DFT-HSE06 gives SnAu₂Mg (space group Pm, No. 6) a computed band gap of 0.00 eV.
DFT-r2SCAN gives the (112̄0) AlGaPd₆Ba₂ surface (space group R3̄, No. 148) (6.6 Å film) a computed band gap of 0.00 eV.
r2SCAN+rVV10 with HSE06 band edges gives the dicalcium stannide (001)/distrontium silicide (001) heterojunction, coincidence cell 2 a valence offset (film less substrate) of 0.552 eV and a conduction offset (film less substrate) of 0.140 eV.
EV93 gives GaYO₃ (space group R3c, No. 161) a hole mass (harmonic mean over directions) of 2.394 m_e.
r2SCAN and r2SCAN+rVV10 predicts that C4H8N2O6U (space group C2/c) has a highest polar longitudinal frequency of 3422 cm-1.
DFT-r2SCAN gives AuPd₄Se₈ (space group F4̄3m, No. 216) (remark: metallic, and in good metals electrons carry most of the heat) a bulk over shear modulus of 3.78, a longitudinal sound speed of 3.37 km/s, a transverse sound speed of 1.49 km/s, a mean sound speed of 1.68 km/s, a Debye temperature of 176 K and a minimum lattice thermal conductivity of 0.44 W/(m K).
DFT-r2SCAN predicts that Ir₂MgCa₂ (space group C2/c, No. 15) has a states at the Fermi level of 0.48 per eV per atom.
DFT-r2SCAN gives NbZrO₄F (space group P222₁, No. 17) a nearest neighbours (Nb–O) of 1.76 Å, a nearest neighbours (Zr–O) of 2.03 Å and a nearest neighbours (Zr–F) of 2.08 Å.